## GaWS4 [C2/m, monoclinic]
HSE06 results
remark: doubtful: differences from other cells or methods may come from unequal k-meshes, smearings or other settings
highest zone-center phonon frequency of the computed cell: 473.7 cm⁻¹

## Ir3Rh3Co2 [Immm, orthorhombic]
r2SCAN results
total DOS at the Fermi energy calculated with SOC: 0.98 per eV per atom
spin-orbit-corrected cohesive energy E_coh: 5.51 eV/atom

## InPd5Ca2 [I4/mmm, tetragonal]
r2SCAN results
unscreened Drude plasma energy: 3.73 eV
Q_LSP (−ε′/ε″) at 633 nm: 0.11
solar absorptivity of the opaque material: 43 %
luminous transmittance of a 10 nm thick film: 24 %
hyperbolic window width: 0.00 eV
average interband contribution to Im(ε) in the 800–2500 nm range: 30

## CdAu5Sc6 [Cmmm, orthorhombic], (021) facet
r2SCAN results
work function: 3.25 eV

## K2PdBrF3 [Amm2]
r2SCAN + spin-orbit coupling results
valence-band spin splitting: 8 meV
conduction-band spin splitting: 0.00 meV

## Ga2SeS2 [Imm2], holes
r2SCAN + spin-orbit coupling results
remark: The undoped crystal's own electrons and holes change the coefficient by 10 μV/K or more up to 10¹⁸ per cm³ at 900 K, and the second set's often at heavier doping and lower temperature too. Those values hang on the gap, and on giving electrons and holes the same relaxation time. r2SCAN usually makes a gap too narrow. HSE06 gives these bands a gap of 1.66 eV
(S²σ/τ)_max at T = 300 K subject to abs(S) ≥ 100 μV/K: 11 ×10¹⁰ W/(m K² s)

## SnIn5Ag3 [Cm, monoclinic], V_In^{×} defect (site 2 of 5), 27-atom cell, chemical potentials of the pure elements
LDA results
remark: doubtful: it includes the strain energy of another functional's geometry
defect formation energy: 0.80 eV

## Pt4Pd8Ca [I4/mmm, tetragonal]
r2SCAN results
ε_2^inter(0.5 eV): 135
ε_2^inter(0.75 eV): 80
ε_2^inter(1 eV): 54
ε_2^inter(1.25 eV): 36
ε_2^inter(1.5 eV): 27
ε_2^inter(2 eV): 18

## trigonal SrZn2As2(10-11)/cubic AlAs(110) junction
r2SCAN+rVV10 results
work of separation: 0.529 J m-2
shortest distance across the interface: 2.45 Å
interface dipole barrier: -0.962 eV

## Fe2Ir [Cmcm]
r2SCAN results
atomic volume: 13.0 Å³/atom

## CaYZnIn [P4mm]
r2SCAN results
N(E_F): 0.42 per eV per atom

## zinc-blende cadmium(II) telluride [F-43m, cubic], Na_Cd-V_Cd
HSE06 results
total magnetization for charge state q = 0: 1 Bohr magnetons
total magnetization for charge state q = -1: 0 Bohr magnetons
total magnetization for charge state q = -3: 0 Bohr magnetons

## La2Sr2O5 [Cmcm, orthorhombic]
r2SCAN results
density: 5.62 g/cm3
energy relative to competing phases: 57 meV per atom
cohesive energy: 6.16 eV/atom

## Tl2WI2Cl4 [C2/m]
r2SCAN+U+rVV10 results
electron effective mass along b: 1.3 m₀
electron m* (∥ c): 1.9 m₀

## NiVSrAs2 [I-4m2, tetragonal], Vac_V^{×} defect, 25-atom cell, chemical potentials of the pure elements
optPBE-vdW results
remark: doubtful: it includes the strain energy of another functional's geometry
defect formation energy: 0.44 eV

## P-3m1 CaI2(0001) on P63/mmc WS2(0001)
r2SCAN+rVV10 results
work of separation: 0.220 J m-2
shortest distance across the interface: 3.63 Å
interface dipole barrier: -0.0969 eV

## Li3Mg22TiGe13 [R3]
r2SCAN results
net magnetic moment μ: 0.00 μB per atom

## Zr10Bi3Sb3 [P-62m]
r2SCAN results
calculated energy gap including spin-orbit interaction: 0.00 eV

## AlInZnS4 [I-4, tetragonal]
r2SCAN results
phonon contribution to the Helmholtz free energy (T = 50 K): 43 meV per atom
phonon contribution to the Helmholtz free energy (T = 100 K): 40 meV per atom
phonon contribution to the Helmholtz free energy (T = 200 K): 24 meV per atom
phonon contribution to the Helmholtz free energy (T = 298 K): 0.0 meV per atom
phonon contribution to the Helmholtz free energy (T = 600 K): -117 meV per atom
phonon contribution to the Helmholtz free energy (T = 1000 K): -330 meV per atom

## C17H9Cl2NO3Pb [P-1]
r2SCAN+rVV10 results
average electron effective mass: 5.70 m₀

## V2GdRb3O8 [P-3m1, trigonal]
r2SCAN results
shortest V–O distance: 1.65 Å
shortest Gd–O distance: 2.29 Å
shortest Rb–O distance: 2.72 Å

## Li2ThSb2 [P-3m1]
r2SCAN+rVV10 results
electron effective mass for density of states calculations: 1.4 m₀
effective density of states in the conduction band at 300 K: 4.3e+19 per cm³
splitting between the lowest and second-lowest conduction bands: 0.92 eV
effective mass of holes: 0.51 m₀
hole density-of-states effective mass: 1.2 m₀
valence band effective density of states N_v at 300 K: 3.1e+19 per cm³

## Y6CuSe3S2 [C2/m]
r2SCAN results
shortest Y–Cu distance: 2.74 Å
shortest Y–S distance: 2.80 Å
shortest Y–Se distance: 2.90 Å

## Pt3Mn2Ta [P4/mmm, tetragonal]
r2SCAN results
Ta 5d PDOS per atom integrated over occupied states: 4.0
centroid of the occupied Ta 5d PDOS (E_F = 0): -2.93 eV
Mn 3d PDOS per atom integrated over occupied states: 5.5
centroid of the occupied Mn 3d PDOS (E_F = 0): -3.46 eV
Pt 5d PDOS per atom integrated over occupied states: 9.0
centroid of the occupied Pt 5d PDOS (E_F = 0): -4.01 eV